With r2SCAN+U, we obtain for Fe3O10P2 (space group No. 14) a rms displacement at 298 K (O, a) of 0.102 Å, a rms displacement at 298 K (O, b) of 0.091 Å and a rms displacement at 298 K (O, c) of 0.099 Å. Calculations on Y3BiO7 (space group Cmcm) with r2SCAN meta-GGA yield a rms displacement at 298 K (Y, a) of 0.075 Å, a rms displacement at 298 K (Y, b) of 0.069 Å, a rms displacement at 298 K (Y, c) of 0.069 Å, a rms displacement at 298 K (Bi, a) of 0.056 Å, a rms displacement at 298 K (Bi, b) of 0.053 Å and a rms displacement at 298 K (Bi, c) of 0.053 Å. With r2SCAN meta-GGA, we obtain for BaCu2CoSe4 (space group Ama2) a rms displacement at 298 K (Ba, a) of 0.119 Å, a rms displacement at 298 K (Ba, b) of 0.111 Å, a rms displacement at 298 K (Ba, c) of 0.138 Å, a rms displacement at 298 K (Cu, a) of 0.114 Å, a rms displacement at 298 K (Cu, b) of 0.129 Å and a rms displacement at 298 K (Cu, c) of 0.126 Å. Calculations on Cd2P3I (space group No. 15) with r2SCAN meta-GGA yield a rms displacement at 298 K (I, a) of 0.108 Å, a rms displacement at 298 K (I, b) of 0.098 Å and a rms displacement at 298 K (I, c) of 0.168 Å. Calculations on Ba4MgC4N8F2 (space group No. 14) with r2SCAN meta-GGA yield a rms displacement at 298 K (F, a) of 0.115 Å, a rms displacement at 298 K (F, b) of 0.111 Å and a rms displacement at 298 K (F, c) of 0.112 Å. Calculations on monoclinic cobalt metavanadate with r2SCAN+U yield a rms displacement at 298 K (Co, a) of 0.094 Å, a rms displacement at 298 K (Co, b) of 0.085 Å, a rms displacement at 298 K (Co, c) of 0.079 Å, a rms displacement at 298 K (V, a) of 0.078 Å, a rms displacement at 298 K (V, b) of 0.061 Å and a rms displacement at 298 K (V, c) of 0.070 Å. With r2SCAN meta-GGA, we obtain for V3MnS8 (space group No. 186) a rms displacement at 298 K (Mn, c) of 0.083 Å, a rms displacement at 298 K (Mn, perpendicular to c) of 0.085 Å, a rms displacement at 298 K (V, c) of 0.094 Å, a rms displacement at 298 K (V, perpendicular to c) of 0.089 Å, a rms displacement at 298 K (S, c) of 0.092 Å and a rms displacement at 298 K (S, perpendicular to c) of 0.087 Å. Calculations on stannite-type FeCu2GeSe4 with r2SCAN meta-GGA yield a rms displacement at 298 K (Se, c) of 0.099 Å and a rms displacement at 298 K (Se, perpendicular to c) of 0.101 Å. Calculations on V3GeC (space group No. 63) with r2SCAN meta-GGA yield a rms displacement at 298 K (V, a) of 0.057 Å, a rms displacement at 298 K (V, b) of 0.071 Å, a rms displacement at 298 K (V, c) of 0.061 Å, a rms displacement at 298 K (Ge, a) of 0.064 Å, a rms displacement at 298 K (Ge, b) of 0.063 Å and a rms displacement at 298 K (Ge, c) of 0.060 Å. With r2SCAN meta-GGA, we obtain for Na2[B(OH)4]Cl (space group P4/nmm) a rms displacement at 298 K (Na, c) of 0.124 Å, a rms displacement at 298 K (Na, perpendicular to c) of 0.127 Å, a rms displacement at 298 K (H, c) of 0.165 Å, a rms displacement at 298 K (H, perpendicular to c) of 0.178 Å, a rms displacement at 298 K (B, c) of 0.094 Å and a rms displacement at 298 K (B, perpendicular to c) of 0.103 Å. With r2SCAN+rVV10, we obtain for platinum disulfide (space group No. 186) a rms displacement at 298 K (Pt, c) of 0.079 Å, a rms displacement at 298 K (Pt, perpendicular to c) of 0.055 Å, a rms displacement at 298 K (S, c) of 0.081 Å and a rms displacement at 298 K (S, perpendicular to c) of 0.071 Å. Calculations on CuSnN2H12O6 (space group No. 2) with r2SCAN+rVV10 yield a rms displacement at 298 K (Cu, a) of 0.113 Å, a rms displacement at 298 K (Cu, b) of 0.120 Å, a rms displacement at 298 K (Cu, c) of 0.111 Å, a rms displacement at 298 K (Sn, a) of 0.093 Å, a rms displacement at 298 K (Sn, b) of 0.093 Å and a rms displacement at 298 K (Sn, c) of 0.101 Å. Calculations on NiTeO4 (space group No. 14) with r2SCAN+U yield a rms displacement at 298 K (Ni, a) of 0.065 Å, a rms displacement at 298 K (Ni, b) of 0.070 Å, a rms displacement at 298 K (Ni, c) of 0.065 Å, a rms displacement at 298 K (Te, a) of 0.051 Å, a rms displacement at 298 K (Te, b) of 0.051 Å and a rms displacement at 298 K (Te, c) of 0.049 Å. With r2SCAN meta-GGA, we obtain for LaAgOS (space group P4bm) a rms displacement at 298 K (S, c) of 0.100 Å and a rms displacement at 298 K (S, perpendicular to c) of 0.108 Å. With r2SCAN meta-GGA, we obtain for BaY2F8 (space group C2/m) a rms displacement at 298 K (F, a) of 0.112 Å, a rms displacement at 298 K (F, b) of 0.097 Å and a rms displacement at 298 K (F, c) of 0.110 Å. Calculations on cobaltite (cobalt sulfarsenide) with r2SCAN meta-GGA yield a rms displacement at 298 K (Co, a) of 0.054 Å, a rms displacement at 298 K (Co, b) of 0.053 Å, a rms displacement at 298 K (Co, c) of 0.054 Å, a rms displacement at 298 K (As, a) of 0.057 Å, a rms displacement at 298 K (As, b) of 0.057 Å and a rms displacement at 298 K (As, c) of 0.057 Å.